Simulation summary

## Gd3HfO5N in Cmc21
r2SCAN results
unit cell volume: 578.0 Å³
number of formula units Z: 4

## Ta4VN5 in P-6m2, no. 187
r2SCAN results
unit cell volume: 103.7 Å³
number of atoms in the cell: 10